| Compound | Symmetry | Functional | Result |
|---|---|---|---|
| Mn$_5$Fe$_2$ | C2/c, monoclinic | r²SCAN | C11 129 GPa; C12 45.6 GPa; C13 103 GPa; C22 201 GPa; C23 31.9 GPa; C33 135 GPa |
| AgAu$_2$Zn | P4/mmm, tetragonal | r²SCAN | C11 145 GPa; C12 117 GPa; C13 126 GPa; C33 141 GPa; C44 50.1 GPa; C66 31.9 GPa |
| TlNdP$_2$S$_7$ | P2$_1$/c, monoclinic | r2SCAN+rVV10 | C11 44.0 GPa; C12 18.3 GPa; C13 18.1 GPa; C22 45.1 GPa; C23 20.6 GPa; C33 69.3 GPa |
| MgMnV(PO$_4$)$_2$F$_2$ | P$\bar{1}$, triclinic | r2SCAN+U | C11 178 GPa; C12 57.4 GPa; C13 64.7 GPa; C22 282 GPa; C23 74.7 GPa; C33 159 GPa |
| MoIrSi | Pnma, orthorhombic | r²SCAN | C11 382 GPa; C12 206 GPa; C13 187 GPa; C22 430 GPa; C23 188 GPa; C33 513 GPa |
| CsCuZrSe$_3$ | Cmcm, orthorhombic | r2SCAN+rVV10 | C44 19.5 GPa; C55 27.9 GPa; C66 20.7 GPa |
| NiNb$_2$O$_6$ | P$\bar{1}$, triclinic | r2SCAN+U | C45 -1.7 GPa; C46 1.2 GPa; C56 -1.8 GPa |
| UO$_2$Br | Cmcm, orthorhombic | r2SCAN+rVV10 | C11 378 GPa; C12 8.1 GPa; C13 18.4 GPa; C22 32.8 GPa; C23 20.8 GPa; C33 146 GPa |
| Ta$_4$Nb$_3$ | R$\bar{3}$m, rhombohedral | r²SCAN | C11 264 GPa; C12 156 GPa; C13 155 GPa; C33 261 GPa; C44 54.6 GPa; C14 -3.7 GPa |
| LuHCl | R$\bar{3}$m, rhombohedral | r2SCAN+rVV10 | C11 114 GPa; C12 46.9 GPa; C13 12.3 GPa; C33 44.8 GPa; C14 5.9 GPa |
| C14H24Ag2F4O4S4 | P-1 | r2SCAN+rVV10 | C44 6.6 GPa; C55 9.6 GPa; C66 4.4 GPa; C14 1.0 GPa; C15 1.0 GPa; C16 1.1 GPa |
| Au$_3$Cd | Pm$\bar{3}$m, cubic | r²SCAN | C11 144 GPa; C12 126 GPa; C44 24.1 GPa |
| Y$_3$FeAl$_3$Ge$_2$ | P$\bar{6}$2m, hexagonal | r²SCAN | C11 159 GPa; C12 41.4 GPa; C13 55.9 GPa; C33 193 GPa; C44 95.3 GPa |
| Y$_2$Pd$_3$Al$_9$ | C2/c, monoclinic | r²SCAN | C44 68.6 GPa; C55 68.2 GPa; C66 76.1 GPa |
| Ca$_5$Si$_4$ | C2/m, monoclinic | r²SCAN | C46 1.9 GPa |
| Sc$_3$NbN$_4$ | Cmmm, orthorhombic | r²SCAN | C11 475 GPa; C12 118 GPa; C13 136 GPa; C22 503 GPa; C23 110 GPa; C33 477 GPa |